Simulation summary

ordered NiGe0.25Si0.75 in Pmn2_1 was studied in GGA-PBEsol, where its volume of the unit cell (16 atoms) equals 194.2 Å³ and its volume per atom equals 12.14 Å³. Within r2SCAN-L, tetragonal TaNi3 is found to have a volume of the unit cell of 97.82 Å³, a number of atoms in the cell of 8 and a volume per atom of 12.23 Å³. Hf4Ta2CN5 in P-3m1 was studied in GGA-PBEsol, where its volume of the unit cell (Z = 1) equals 133.8 Å³ and its volume per atom equals 11.15 Å³. Mn4Se2S3 in C2/m was studied in r²SCAN, where its volume of the unit cell (Z = 2) equals 341.1 Å³ and its volume per atom equals 18.95 Å³. yttrium orthochromite in Pnma was studied in GGA-PBE (remark: not the ground state), where its volume of the unit cell equals 222.9 Å³ and its number of formula units Z equals 4. Within r2SCAN+U, Mg6VO8 in I4/mmm is found to have a volume of the unit cell (30 atoms) of 296.4 Å³. HfPtS2Se2 in Pm was studied in PBE+D3(BJ), where its volume of the unit cell (Z = 1) equals 125.6 Å³. Dy3ZrNi4B16 in I-4m2 was studied in r²SCAN, where its volume of the unit cell equals 469.9 Å³ and its number of atoms in the cell equals 48. Within SG4, ZrNbMnFe in F-43m is found to have a volume of the unit cell of 232.8 Å³, a number of atoms in the cell of 16 and a volume per atom of 14.55 Å³. Mg2CdHgZn2Te6 in C2 was studied in AM05, where its volume of the unit cell equals 785.6 Å³ and its number of atoms in the cell equals 24. Within GGA-PBEsol, Sc2TaC2 in C2/c is found to have a volume of the unit cell of 283.9 Å³ and a number of atoms in the cell of 20. Within PET-OMat-S (machine-learned potential), Ti6In2N in Fm-3m is found to have a volume of the unit cell (Z = 4) of 586.5 Å³. Within r²SCAN, CaSO4 in P42nm is found to have a volume of the unit cell of 192.6 Å³ and a number of atoms in the cell of 12. InGeS3 in P-31m was studied in BEEF-vdW, where its volume of the unit cell equals 248.2 Å³, its number of formula units Z equals 2 and its volume per atom equals 24.82 Å³. Within PET-OMAD-S (machine-learned potential), In4SbN3 in P-43m is found to have a volume of the unit cell (Z = 1) of 155.5 Å³. Within PBE+U, Bi2CrMnO6 in C2/c is found to have a volume of the unit cell of 507.6 Å³, a number of atoms in the cell of 40 and a volume per atom of 12.69 Å³.